r2SCAN+rVV10 gives InRbI3 (P-1) an electron effective mass for density of states calculations of 2.0 m_e, an effective density of states in the conduction band at 300 K of 7.2e+19 per cm³, an energy of the next conduction band above the lowest one of 1.24 eV, an effective mass of holes of 1.7 m_e, a hole density-of-states effective mass of 3.6 m_e and an effective DOS Nv (T = 300 K) of 1.7e+20 per cm³.

r2SCAN meta-GGA gives AgTlF2 (Amm2) an electron effective mass for density of states calculations of 0.50 m_e, an effective density of states in the conduction band at 300 K of 8.9e+18 per cm³, an effective mass of holes of 1.4 m_e, a hole density-of-states effective mass of 5.0 m_e, an effective DOS Nv (T = 300 K) of 2.8e+20 per cm³ and an energy spacing of the two uppermost valence bands of 0.80 eV.

r2SCAN+rVV10 predicts that Al2Se5 (I4/m) has an electron effective mass for density of states calculations of 2.2 m_e, an effective density of states in the conduction band at 300 K of 8e+19 per cm³, an energy of the next conduction band above the lowest one of 0.00 eV, an effective mass of holes of 1.1 m_e, a hole density-of-states effective mass of 5.2 m_e and an effective DOS Nv (T = 300 K) of 3e+20 per cm³.

r2SCAN+rVV10 predicts that RbGeVSe3 (P21/m) has an electron effective mass for density of states calculations of 6.2 m_e, an effective density of states in the conduction band at 300 K of 3.9e+20 per cm³, an energy separation to the next conduction band of the same spin of 0.00 eV, an opposite-spin CB edge relative to the overall CB minimum of 0.84 eV, an effective mass of holes of 0.58 m_e and a hole density-of-states effective mass of 1.2 m_e.

r2SCAN+U gives Ca4Al3CrSiBO14 (P1) an electron effective mass for density of states calculations of 7.8 m_e, an effective density of states in the conduction band at 300 K of 5.4e+20 per cm³, an energy separation to the next conduction band of the same spin of 0.25 eV, an opposite-spin CB edge relative to the overall CB minimum of 0.91 eV, an effective mass of holes of 13 m_e and a hole density-of-states effective mass of 8.1 m_e.

r2SCAN+rVV10 gives SeF (P1) an electron effective mass for density of states calculations of 1.2 m_e, an effective density of states in the conduction band at 300 K of 3.4e+19 per cm³, an energy of the next conduction band above the lowest one of 1.02 eV, an effective mass of holes of 1.3 m_e, a hole density-of-states effective mass of 3.3 m_e and an effective DOS Nv (T = 300 K) of 1.5e+20 per cm³.

r2SCAN+rVV10 gives PaPtKSe3 (Cmcm) an electron effective mass for density of states calculations of 16 m_e, an effective density of states in the conduction band at 300 K of 1.6e+21 per cm³, an energy of the next conduction band above the lowest one of 0.00 eV, an effective mass of holes of 1.4 m_e, a hole density-of-states effective mass of 3.1 m_e and an effective DOS Nv (T = 300 K) of 1.4e+20 per cm³.

r2SCAN meta-GGA predicts that CdB5O7F3 (Cmc21) has an electron effective mass for density of states calculations of 1.0 m_e, an effective density of states in the conduction band at 300 K of 2.7e+19 per cm³, an energy of the next conduction band above the lowest one of 0.62 eV, an effective mass of holes of 4.9 m_e, a hole density-of-states effective mass of 4.9 m_e and an effective DOS Nv (T = 300 K) of 2.7e+20 per cm³.

r2SCAN+rVV10 gives PuSr2CsCl8 (Pmmm) an electron effective mass for density of states calculations of 11 m_e, an effective density of states in the conduction band at 300 K of 8.5e+20 per cm³, an energy separation to the next conduction band of the same spin of 0.00 eV, an opposite-spin CB edge relative to the overall CB minimum of 1.66 eV, an effective mass of holes of 12 m_e and a hole density-of-states effective mass of 8.3 m_e.

r2SCAN meta-GGA predicts that zirconium oxide (C2/m) has an electron effective mass for density of states calculations of 1.6 m_e, an effective density of states in the conduction band at 300 K of 5.1e+19 per cm³, an energy of the next conduction band above the lowest one of 0.70 eV, an effective mass of holes of 2.6 m_e, a hole density-of-states effective mass of 3.3 m_e and an effective DOS Nv (T = 300 K) of 1.5e+20 per cm³.

r2SCAN+U predicts that CaCo2P4O14 (P1) has an electron effective mass for density of states calculations of 13 m_e, an effective density of states in the conduction band at 300 K of 1.2e+21 per cm³, an energy separation to the next conduction band of the same spin of 0.22 eV, an effective mass of holes of 14 m_e, a hole density-of-states effective mass of 11 m_e and an effective DOS Nv (T = 300 K) of 9e+20 per cm³.

r2SCAN meta-GGA gives Na2CsBN2 (I4/mmm) an electron effective mass for density of states calculations of 0.58 m_e, an effective density of states in the conduction band at 300 K of 1.1e+19 per cm³, an energy of the next conduction band above the lowest one of 0.23 eV, an effective mass of holes of 2.7 m_e, a hole density-of-states effective mass of 7.3 m_e and an effective DOS Nv (T = 300 K) of 5e+20 per cm³.

r2SCAN+rVV10 gives ZrTb2K2Se6 (C2/m) an electron effective mass for density of states calculations of 1.2 m_e, an effective density of states in the conduction band at 300 K of 3.2e+19 per cm³, an energy of the next conduction band above the lowest one of 0.27 eV, an effective mass of holes of 0.65 m_e, a hole density-of-states effective mass of 1.3 m_e and an effective DOS Nv (T = 300 K) of 3.6e+19 per cm³.

r2SCAN+U predicts that Cr3CoP6Te2O24 (P1) has an electron effective mass for density of states calculations of 14 m_e, an effective density of states in the conduction band at 300 K of 1.3e+21 per cm³, an energy separation to the next conduction band of the same spin of 0.65 eV, an opposite-spin CB edge relative to the overall CB minimum of 0.36 eV, an effective mass of holes of 31 m_e and a hole density-of-states effective mass of 10 m_e.

r2SCAN+U gives CrSnF4 (I41md) an electron effective mass for density of states calculations of 2.9 m_e, an effective density of states in the conduction band at 300 K of 1.2e+20 per cm³, an energy separation to the next conduction band of the same spin of 0.43 eV, an opposite-spin CB edge relative to the overall CB minimum of 0.73 eV, an effective mass of holes of 12 m_e and a hole density-of-states effective mass of 15 m_e.

r2SCAN+rVV10 gives C12H18N4Se2 (C2/c) an electron effective mass for density of states calculations of 2.3 m_e, an effective density of states in the conduction band at 300 K of 8.7e+19 per cm³, an energy of the next conduction band above the lowest one of 0.00 eV, an effective mass of holes of 2.3 m_e, a hole density-of-states effective mass of 2.3 m_e and an effective DOS Nv (T = 300 K) of 8.7e+19 per cm³.

r2SCAN meta-GGA gives HfAgRbF6 (P-31c) an electron effective mass for density of states calculations of 0.70 m_e, an effective density of states in the conduction band at 300 K of 1.5e+19 per cm³, an energy of the next conduction band above the lowest one of 0.56 eV, a hole density-of-states effective mass of 43 m_e, an effective DOS Nv (T = 300 K) of 7.2e+21 per cm³ and an energy spacing of the two uppermost valence bands of 0.00 eV.

r2SCAN meta-GGA gives tripotassium tetracyanocuprate (R3c) an electron effective mass for density of states calculations of 3.7 m_e, an effective density of states in the conduction band at 300 K of 1.8e+20 per cm³, an energy of the next conduction band above the lowest one of 0.13 eV, a hole density-of-states effective mass of 37 m_e, an effective DOS Nv (T = 300 K) of 5.7e+21 per cm³ and an energy spacing of the two uppermost valence bands of 0.00 eV.

r2SCAN+rVV10 gives C8H15F6N2P (P21/m) an electron effective mass for density of states calculations of 7.7 m_e, an effective density of states in the conduction band at 300 K of 5.3e+20 per cm³, an energy of the next conduction band above the lowest one of 0.00 eV, an effective mass of holes of 29 m_e, a hole density-of-states effective mass of 14 m_e and an effective DOS Nv (T = 300 K) of 1.3e+21 per cm³.

r2SCAN+rVV10 predicts that MgAgRbS2 (Cmme) has an electron effective mass for density of states calculations of 0.80 m_e, an effective density of states in the conduction band at 300 K of 1.8e+19 per cm³, an energy of the next conduction band above the lowest one of 0.26 eV, an effective mass of holes of 0.73 m_e, a hole density-of-states effective mass of 1.2 m_e and an effective DOS Nv (T = 300 K) of 3.3e+19 per cm³.

r2SCAN meta-GGA predicts that Ca9O2F14 (P-3) has an electron effective mass for density of states calculations of 0.62 m_e, an effective density of states in the conduction band at 300 K of 1.2e+19 per cm³, an energy of the next conduction band above the lowest one of 0.95 eV, an effective mass of holes of 26 m_e, a hole density-of-states effective mass of 24 m_e and an effective DOS Nv (T = 300 K) of 3e+21 per cm³.

r2SCAN+rVV10 gives C18H9N5 (P-1) an electron effective mass for density of states calculations of 10 m_e, an effective density of states in the conduction band at 300 K of 8e+20 per cm³, an energy of the next conduction band above the lowest one of 0.03 eV, an effective mass of holes of 16 m_e, a hole density-of-states effective mass of 9.4 m_e and an effective DOS Nv (T = 300 K) of 7.2e+20 per cm³.

r2SCAN+U+rVV10 gives Co2YRbCl8 (C2/m) an electron effective mass for density of states calculations of 16 m_e, an effective density of states in the conduction band at 300 K of 1.7e+21 per cm³, an energy separation to the next conduction band of the same spin of 0.23 eV, an effective mass of holes of 15 m_e, a hole density-of-states effective mass of 16 m_e and an effective DOS Nv (T = 300 K) of 1.7e+21 per cm³.

r2SCAN+rVV10 gives C2H3Cd2N3O5S (C2/c) an electron effective mass for density of states calculations of 0.59 m_e, an effective density of states in the conduction band at 300 K of 1.1e+19 per cm³, an energy of the next conduction band above the lowest one of 0.81 eV, an effective mass of holes of 9.4 m_e, a hole density-of-states effective mass of 10 m_e and an effective DOS Nv (T = 300 K) of 8.5e+20 per cm³.